Calculated properties

YRuIn in Pnma
functional: DFT (r2SCAN)
net magnetic moment: 0.00 μB/formula unit

HfVTi2O8 in Cmmm
functional: TPSS
net magnetic moment: 0.02 μB/formula unit

TlCrPa2O8 in Cmmm
functional: DFT (r2SCAN)
net magnetic moment: 0.00 μB/formula unit

CoPtNi in Imm2
functional: DFT (r2SCAN)
net magnetic moment: 3.12 μB/formula unit